[DFT (r2SCAN)] Fe5GaP [P4/mmm]: Fe-3d N(EF) per eV per Fe atom = 0.56, Ga-4s N(EF) per eV per Ga atom = 0.028, Ga-4p N(EF) per eV per Ga atom = 0.29, P-3p N(EF) per eV per P atom = 0.10
[DFT (r2SCAN)] LaCuAs2 [I4/mmm]: La-5d N(EF) per eV per La atom = 0.14, La-4f N(EF) per eV per La atom = 0.059, Cu-3d N(EF) per eV per Cu atom = 0.12, As-4s N(EF) per eV per As atom = 0.015, As-4p N(EF) per eV per As atom = 0.26
[DFT (r2SCAN)] TbCuSb2 [P4/nmm]: Tb-5d N(EF) per eV per Tb atom = 0.25, Cu-3d N(EF) per eV per Cu atom = 0.096, Sb-5s N(EF) per eV per Sb atom = 0.029, Sb-5p N(EF) per eV per Sb atom = 0.36
[DFT (r2SCAN)] Y12Cu6Sn [Im-3]: Y-4d N(EF) per eV per Y atom = 0.90, Cu-3d N(EF) per eV per Cu atom = 0.10, Sn-5s N(EF) per eV per Sn atom = 0.013, Sn-5p N(EF) per eV per Sn atom = 0.19
[DFT (r2SCAN)] Ba2Ni5Zn12 [R-3m]: Ba-5d N(EF) per eV per Ba atom = 0.94, Ni-3d N(EF) per eV per Ni atom = 0.74, Zn-3d N(EF) per eV per Zn atom = 0.010
[DFT (r2SCAN)] Y3Au7Sn3 [P63/m]: Y-4d N(EF) per eV per Y atom = 0.66, Au-5d N(EF) per eV per Au atom = 0.086, Sn-5s N(EF) per eV per Sn atom = 0.037, Sn-5p N(EF) per eV per Sn atom = 0.46
[DFT (r2SCAN)] Hf2ZrTiN [P4/mmm]: Hf-5d N(EF) per eV per Hf atom = 0.39, Zr-4d N(EF) per eV per Zr atom = 0.43, Ti-3d N(EF) per eV per Ti atom = 1.05, N-2p N(EF) per eV per N atom = 0.026
[DFT (r2SCAN)] YPSe [Pnma]: Y-4d N(EF) per eV per Y atom = 0.003, P-3p N(EF) per eV per P atom = 0.008, Se-4p N(EF) per eV per Se atom = 0.008
[DFT (r2SCAN)] Hf2CoNi [Fm-3m]: Hf-5d N(EF) per eV per Hf atom = 0.70, Co-3d N(EF) per eV per Co atom = 0.30, Ni-3d N(EF) per eV per Ni atom = 0.63
[DFT (r2SCAN)] Y5ScRu6 [Immm]: Y-4d N(EF) per eV per Y atom = 0.39, Sc-3d N(EF) per eV per Sc atom = 0.36, Ru-4d N(EF) per eV per Ru atom = 0.65
[DFT (r2SCAN)] Ag3CuSb3Se8 [R-3m]: Ag-4d N(EF) per eV per Ag atom = 0.097, Cu-3d N(EF) per eV per Cu atom = 0.69, Sb-5s N(EF) per eV per Sb atom = 0.15, Sb-5p N(EF) per eV per Sb atom = 0.076, Se-4p N(EF) per eV per Se atom = 0.45
[DFT (r2SCAN)] GdRu2Al10 [Cmcm]: Gd-5d N(EF) per eV per Gd atom = 0.38, Gd-4f N(EF) per eV per Gd atom = 0.035, Ru-4d N(EF) per eV per Ru atom = 0.27, Al-3p N(EF) per eV per Al atom = 0.15
[DFT (r2SCAN)] Y2MnPt9 [P4/mmm]: Y-4d N(EF) per eV per Y atom = 0.30, Mn-3d N(EF) per eV per Mn atom = 0.29, Pt-5d N(EF) per eV per Pt atom = 0.80
[DFT (r2SCAN)] Ru6Ga5Al [Cmmm]: Ru-4d N(EF) per eV per Ru atom = 1.54, Ga-4s N(EF) per eV per Ga atom = 0.008, Ga-4p N(EF) per eV per Ga atom = 0.14, Al-3p N(EF) per eV per Al atom = 0.14
[DFT (r2SCAN)] V3W3B8 [Pmm2]: V-3d N(EF) per eV per V atom = 0.83, W-5d N(EF) per eV per W atom = 0.46, B-2p N(EF) per eV per B atom = 0.067
[DFT (r2SCAN)] Ti4Nb2Sn3C3 [C2/c]: Ti-3d N(EF) per eV per Ti atom = 0.81, Nb-4d N(EF) per eV per Nb atom = 0.77, Sn-5s N(EF) per eV per Sn atom = 0.029, Sn-5p N(EF) per eV per Sn atom = 0.20, C-2p N(EF) per eV per C atom = 0.064
[r²SCAN+rVV10] Co2HfNb4Se12 [C2/m]: Co-3d N(EF) per eV per Co atom = 0.13, Hf-5d N(EF) per eV per Hf atom = 0.46, Nb-4d N(EF) per eV per Nb atom = 0.35, Se-4p N(EF) per eV per Se atom = 0.064
[DFT (r2SCAN)] YAgGa [P-6m2]: Y-4d N(EF) per eV per Y atom = 0.60, Ag-4d N(EF) per eV per Ag atom = 0.037, Ga-4s N(EF) per eV per Ga atom = 0.014, Ga-4p N(EF) per eV per Ga atom = 0.18
[r²SCAN+U] BaNp6F25 [R-3m]: Ba-5d N(EF) per eV per Ba atom = 0.001, Np-6d N(EF) per eV per Np atom = 0.016, Np-5f N(EF) per eV per Np atom = 1.70, F-2p N(EF) per eV per F atom = 0.017
[DFT (r2SCAN)] Sc4Mg3Cu [P4/mmm]: Sc-3d N(EF) per eV per Sc atom = 1.12, Cu-3d N(EF) per eV per Cu atom = 0.16
[DFT (r2SCAN)] Sr2Au2Zn3 [C2/m]: Sr-4d N(EF) per eV per Sr atom = 0.75, Au-5d N(EF) per eV per Au atom = 0.058, Zn-3d N(EF) per eV per Zn atom = 0.007
[r²SCAN+rVV10] K3Ag2CdCl9 [P-3m1]: Ag-4d N(EF) per eV per Ag atom = 0.55, Cd-4d N(EF) per eV per Cd atom = 0.023, Cl-3p N(EF) per eV per Cl atom = 0.22
[DFT (r2SCAN)] Ba2Sr6PdAu [Fm-3m]: Ba-5d N(EF) per eV per Ba atom = 1.10, Sr-4d N(EF) per eV per Sr atom = 0.51, Pd-4d N(EF) per eV per Pd atom = 0.045, Au-5d N(EF) per eV per Au atom = 0.023
[DFT (r2SCAN)] Ta4Nb5V [P4/mmm]: Ta-5d N(EF) per eV per Ta atom = 1.05, Nb-4d N(EF) per eV per Nb atom = 1.12, V-3d N(EF) per eV per V atom = 1.10